Calculated properties

Crystal, Symmetry, Functional, Result
CoRh₂Zn, #123, HSE06, conventional cell volume (Z = 1) 53.08 Å³
CoSi₃P₃, #8, r2SCAN, conventional cell volume (14 atoms) 217.7 Å³; volume per atom 15.55 Å³
Mg₂Pb₂SnS₅, #160, SOGGA, "conventional cell volume (hexagonal axes, 30 atoms) 652.5 Å³; volume per atom 21.75 Å³"
PbSi₃, #115, r2SCAN+rVV10, conventional cell volume (Z = 1) 96.56 Å³; volume per atom 24.14 Å³
C₅H₅NTe₃, #2, rVV10, conventional cell volume 423.2 Å³; number of atoms in the cell 28
Ta₃Nb₃W₄Mo₄, #65, PET-MAD-S 1.6 (machine-learned potential), conventional cell volume 468.3 Å³; number of formula units Z 2
MnCoPt2Ni2, P2/m, PET-OMat-S (machine-learned potential), conventional cell volume (6 atoms) 77.71 Å³; volume per atom 12.95 Å³
ScIn4N5, I-4m2, vdW-DF-cx, conventional cell volume 313.1 Å³; number of atoms in the cell 20
HfCuGe₂, #129, r2SCAN, conventional cell volume 128.5 Å³; number of formula units Z 2
CuHg₂GaTe₄, #121, PET-OMat-S (machine-learned potential), conventional cell volume (Z = 2) 517.2 Å³; volume per atom 32.32 Å³
Li₃Ga, #225, MACE-MPA-0 (machine-learned potential), conventional cell volume (Z = 4) 260.1 Å³
Ti₂NCl₂ MXene, -, r2SCAN+rVV10, conventional cell volume 75.65 Å³; number of formula units Z 1
Ba₂LiAuIn₄, #38, PBEsol, conventional cell volume (16 atoms) 447.0 Å³; volume per atom 27.94 Å³
AlTaO4, Cmmm, MACE-MPA-0 (machine-learned potential), conventional cell volume (12 atoms) 127.4 Å³
tetragonal potassium azide, #140, PET-OMAD-S (machine-learned potential), conventional cell volume 258.7 Å³; number of atoms in the cell 16
In₃AlSb₄, #156, r2SCAN+rVV10, conventional cell volume 266.6 Å³; number of atoms in the cell 8
TcAs, Pnma, r2SCAN, conventional cell volume (8 atoms) 122.2 Å³
Ba4Tl3InP4, Cm, optPBE-vdW, conventional cell volume (Z = 2) 793.8 Å³
InBAs₂, #8, r2SCAN, conventional cell volume (Z = 8) 663.4 Å³; volume per atom 20.73 Å³
Cs₄AgBi, #15, r2SCAN, conventional cell volume 1276 Å³; number of atoms in the cell 24; volume per atom 53.15 Å³
Au₂C₃SeS₂, #2, PET-OMAD-S (machine-learned potential), conventional cell volume 288.6 Å³; number of formula units Z 2
NaLiAg₆I₈, #216, PBEsol, conventional cell volume (64 atoms) 2220 Å³
Sn₂Pt₂S₆TeSe, #8, rVV10, conventional cell volume 551.6 Å³; number of atoms in the cell 24
PrMg₃Te₄, #156, r2SCAN, conventional cell volume 539.5 Å³; number of formula units Z 2